DFT results

compound & symmetry & theory & result \\
\hline
InGaAlP3 & P3m1 & GFN1-xTB (tight binding) & unit cell volume 139.3 Å³; number of formula units Z 1 \\
cubic GaMo₄Se₈ & - & DFT (r2SCAN) & unit cell volume 1077 Å³; number of atoms in the cell 52; volume per atom 20.72 Å³ \\
hafnium germanate (HfGeO₄) & No. 141 & MACE-MPA-0 (machine-learned potential) & unit cell volume (24 atoms) 284.6 Å³; volume per atom 11.86 Å³ \\
KTaAs2 & I-42d & PET-MAD-S 1.6 (machine-learned potential) & unit cell volume (Z = 4) 541.9 Å³; volume per atom 33.87 Å³ \\
Ba4N2F & R-3m & r²SCAN+rVV10 & unit cell volume (hexagonal axes, Z = 3) 580.4 Å³; volume per atom 27.64 Å³ \\
YPtP & No. 187 & DFT-PBEsol & unit cell volume (Z = 1) 55.59 Å³; volume per atom 18.53 Å³ \\
MnSn₆ & No. 63 & DFT-PBEsol & unit cell volume 676.1 Å³; number of formula units Z 4 \\
Pb₃HfZr₂S₉ & No. 65 & PET-MAD-S 1.6 (machine-learned potential) & unit cell volume (Z = 2) 756.6 Å³ \\
Ba₃SrNi₂P₂O₁₂ & No. 115 & DFT (r2SCAN) & unit cell volume 236.0 Å³; number of formula units Z 1; volume per atom 11.80 Å³ \\
HgInI & No. 216 & hybrid DFT (HSE06) & unit cell volume 505.9 Å³; number of formula units Z 4 \\
CsAuS & Cmcm & r²SCAN+rVV10 & unit cell volume (12 atoms) 387.0 Å³; volume per atom 32.25 Å³ \\
La₃YO₄I₄ & No. 107 & SevenNet-l3i5+D3(BJ) (machine-learned potential) & unit cell volume (Z = 2) 613.5 Å³; volume per atom 25.56 Å³ \\
B2 caesium bromide & - & optB88-vdW & unit cell volume (2 atoms) 80.69 Å³ \\
InGa₂AlO₆ & No. 61 & DFT (r2SCAN) & unit cell volume (80 atoms) 910.4 Å³ \\
MgSc₃Ru₂ & No. 123 & PET-MAD-S 1.6 (machine-learned potential) & unit cell volume 113.7 Å³; number of atoms in the cell 6 \\
Cs₂CuAuBr₆ & No. 139 & DFT-PBEsol & unit cell volume 624.5 Å³; number of formula units Z 2 \\
hexagonal PtPb & - & PET-OMATPES (a learned potential that was trained on r²SCAN), at its own relaxed structure and not DFT's & unit cell volume (Z = 2) 89.56 Å³ \\
Mg₂NiCo₂O₅ & No. 71 & r²SCAN+U & unit cell volume (20 atoms) 188.0 Å³ \\
BC & No. 186 & DFT-PBE & unit cell volume 27.08 Å³; number of formula units Z 2; volume per atom 6.770 Å³ \\
ScAuAl & No. 190 & PET-OMat-S (machine-learned potential) & unit cell volume (Z = 6) 336.6 Å³ \\
2H-stannic sulfide & No. 164 & vdW-DF3-opt1 & unit cell volume 68.13 Å³; number of atoms in the cell 3; volume per atom 22.71 Å³ \\
IrNi₄ & No. 87 & N12 & unit cell volume (Z = 2) 111.6 Å³ \\
Ti2Ru3PtAl2 & P4/mmm & DFT-PBEsol & unit cell volume 111.2 Å³; number of atoms in the cell 8; volume per atom 13.90 Å³ \\
Tl₃Ta₂₄S₁₆ & No. 2 & DFT (r2SCAN) & unit cell volume 849.2 Å³; number of formula units Z 1 \\